{"compound": "AlAu3", "space_group": "Immm, no. 71", "method": "r²SCAN", "interband ε2 (0.5 eV)": 36, "interband ε2 (0.75 eV)": 43, "interband ε2 (1 eV)": 56, "interband ε2 (1.25 eV)": 31, "interband ε2 (1.5 eV)": 22, "interband ε2 (2 eV)": 15}
{"compound": "Zn7AgY2", "space_group": "P-4m2, no. 115", "method": "r²SCAN", "interband ε2 (0.5 eV)": 79, "interband ε2 (0.75 eV)": 48, "interband ε2 (1 eV)": 30, "interband ε2 (1.25 eV)": 19, "interband ε2 (1.5 eV)": 11, "interband ε2 (2 eV)": 7.6}